Simulation summary

| Crystal | Symmetry | Theory | Remark | Result |
|---|---|---|---|---|
| Ni2W | C2/m | HSE06 | - | cell volume 145.3 Å³; number of formula units Z 4 |
| Mg2AsI | R3m | PBEsol | - | volume of the conventional unit cell (hexagonal axes) 374.6 Å³; number of atoms in the cell 12; volume per atom 31.21 Å³ |
| Ca3SeO6 | R-3 | PBEsol | - | conventional cell volume (hexagonal axes) 362.7 Å³; number of atoms in the cell 30 |
| W3S5Se | Cm | PET-MAD-S 1.6+D3(BJ) (machine-learned potential) | - | unit cell volume (18 atoms) 329.1 Å³ |
| Rb2CP2 | C2/m | rSCAN | - | unit cell volume 327.9 Å³; number of formula units Z 2; volume per atom 32.79 Å³ |
| Ni2PdMn | P4/mmm | HSE06 | doubtful: it relaxed to a cell whose proportions differ from the given one's by over 8% | volume of the unit cell 53.37 Å³; number of formula units Z 1; volume per atom 13.34 Å³ |
| β-MoSi2 | P6_222 | r²SCAN | - | volume of the conventional unit cell 119.7 Å³; number of atoms in the cell 9 |
| In4GaAs3Sb2 | R3m | PET-MAD-S 1.6 (machine-learned potential) | - | volume of the conventional unit cell (hexagonal axes) 892.8 Å³; number of formula units Z 3 |
| SnSi5C6 | P3m1 | PBE | - | unit cell volume 137.0 Å³; number of atoms in the cell 12 |
| SnAl2O5 | Pnma | PBEsol | - | unit cell volume 376.2 Å³; number of atoms in the cell 32; volume per atom 11.76 Å³ |
| AlB2 | P6/mmm | MS-PBEl | - | volume of the conventional unit cell 26.05 Å³; number of atoms in the cell 3 |
| SnGe4 | C2/m | r²SCAN | - | unit cell volume 502.8 Å³; number of formula units Z 4; volume per atom 25.14 Å³ |
| ordered Hf0.5Ti0.5O2 | C2/m | PET-OMAD-S (machine-learned potential) | - | cell volume (24 atoms) 303.1 Å³; volume per atom 12.63 Å³ |
| Zr2Al | I4/mcm | PBEsol | - | cell volume V (Z = 4) 244.5 Å³ |
| CuAs2O6 | C2/m | r2SCAN+U | - | cell volume V (Z = 2) 178.2 Å³ |
| Al2InAs3 | I-4m2 | PBEsol | - | unit cell volume (Z = 2) 294.6 Å³ |